When the rubidium magnesium iron hydride Rb<sub>2</sub>MgFeH<sub>6</sub> [P-3m1] is calculated with SG4, the static dielectric constant ε<sub>0</sub> is 8.

We ran MACE-MPA-0 (machine-learned potential) on the strontium zirconium antimonide SrZrSb [I4/mmm] and found that its minimum optical phonon frequency ω<sub>min</sub> at the Γ point (imaginary modes negative) is 71.90 cm^-1.